Simulation summary

TaNi7Pt4 (P-1, #2)
functional: DFT (r2SCAN)
ρλ along the worst axis: 14.4 ×10⁻¹⁶ Ω m²
spin polarization P of the electric current: 22 %

Ti8PdCu3 (P4/mmm, #123)
functional: DFT (r2SCAN)
ρλ along the worst axis: 52.4 ×10⁻¹⁶ Ω m²

Ca2LaZn2 (P4/mbm)
functional: DFT (r2SCAN)
ρλ along the worst axis: 22.1 ×10⁻¹⁶ Ω m²

Zr5Pb3Se (P6_3/mcm, #193)
functional: DFT (r2SCAN)
ρλ along the worst axis: 47.0 ×10⁻¹⁶ Ω m²

Ca2Rh3 (Cmce)
functional: DFT (r2SCAN)
ρλ along the worst axis: 88.9 ×10⁻¹⁶ Ω m²
spin polarization P of the electric current: -1 %

Mg6Cu2In (Immm)
functional: DFT (r2SCAN)
ρλ along the worst axis: 18.4 ×10⁻¹⁶ Ω m²

Sr3In2Bi3 (Cmcm, #63)
functional: r2SCAN+rVV10
ρλ along the worst axis: 163 ×10⁻¹⁶ Ω m²

La4Ir (I4_1/amd, #141)
functional: DFT (r2SCAN)
ρλ along the worst axis: 26.7 ×10⁻¹⁶ Ω m²
spin polarization P of the electric current: 15 %